DFT results

ZnSeO3 in Pbca; revTPSS; unit-cell volume 552.0 Å³; number of atoms in the cell 40
HfCoNiSi2 in I-4m2, #119; revTPSS; unit-cell volume (10 atoms) 130.4 Å³
B3 MgO; r²SCAN; unit-cell volume (8 atoms) 95.47 Å³
NaAlTe2 in Ibam; r²SCAN; unit-cell volume (Z = 4) 475.4 Å³; volume per atom 29.71 Å³
Ti2MoAs5 in C2/m, #12; r2SCAN+rVV10; unit-cell volume 570.2 Å³; number of atoms in the cell 32
SnPbGeSiO8 in P2, #3; PBE; unit-cell volume (12 atoms) 131.3 Å³
Bi2S2Te in R-3m, #166; r2SCAN+rVV10; unit-cell volume (hexagonal axes, 15 atoms) 432.7 Å³
LaAlO in P4/nmm; r²SCAN; unit-cell volume (Z = 2) 135.4 Å³
ScAgGa in Imm2, #44; PET-OMat-S (machine-learned potential); unit-cell volume 227.0 Å³; number of atoms in the cell 12
BaHfAs2O8 in P-3; PBEsol; unit-cell volume (12 atoms) 185.5 Å³
BaPb3Se4 in P4/mmm; r²SCAN; unit-cell volume (8 atoms) 251.0 Å³
NbV2In in P4/mmm, #123; r2SCAN-L; unit-cell volume 66.53 Å³; number of atoms in the cell 4
In5AlAs2P4 in P1, #1; PET-OMAD-S+D3(BJ) (machine-learned potential); unit-cell volume (12 atoms) 295.7 Å³
Ba2ZnN2 in I4/mmm, #139; r²SCAN; unit-cell volume 224.9 Å³; number of atoms in the cell 10
ScPb2SbO6 in P4/mmm, #123; PBEsol; unit-cell volume 133.1 Å³; number of formula units Z 1
CrSiTe3 in R-3, #148; r2SCAN+rVV10; unit-cell volume (hexagonal axes, 30 atoms) 837.9 Å³
RbTlLi2Cd2Te4 in C222, #21; LDA; unit-cell volume 564.4 Å³; number of formula units Z 2
Ca3Ga2Ge2 in Immm, #71; PBEsol; unit-cell volume (Z = 2) 327.7 Å³
Cs2ReF6 in P-3m1, #164; r²SCAN; unit-cell volume (9 atoms) 170.5 Å³
Ge7CF32 in I-43m; optB86b-vdW; unit-cell volume (80 atoms) 1269 Å³
HfIrSb in P4/nmm, #129; optPBE-vdW; unit-cell volume (6 atoms) 136.5 Å³
MoAl in P4/mmm; SevenNet-0 (machine-learned potential); unit-cell volume (Z = 1) 30.89 Å³
Cr2GeN in Cmcm; r²SCAN; unit-cell volume (16 atoms) 187.7 Å³
In4GaN5 in R3m, #160; r²SCAN; unit-cell volume (hexagonal axes, 30 atoms) 442.8 Å³
RbLaFe4As4 in P4/mmm, #123; r²SCAN; unit-cell volume 208.7 Å³; number of formula units Z 1
In3O2 in R-3m, #166; r²SCAN; unit-cell volume (hexagonal axes) 278.8 Å³; number of atoms in the cell 15; volume per atom 18.59 Å³
In3V2NiSe6 in P-62m, #189; PBEsol; unit-cell volume (Z = 1) 256.5 Å³
Cr4RhPt in F-43m, #216; LDA; unit-cell volume (24 atoms) 284.4 Å³
Ge5C in P3m1, #156; LDA; unit-cell volume (Z = 1) 109.6 Å³; volume per atom 18.26 Å³
ZrVBi in I4/mmm, #139; r2SCAN+rVV10; unit-cell volume (Z = 4) 258.6 Å³
Rb2LiAlF6 in Fm-3m, #225; PET-MAD-S 1.6 (machine-learned potential); unit-cell volume 527.3 Å³; number of atoms in the cell 40
B2 LiPd; PBE; unit-cell volume (2 atoms) 26.80 Å³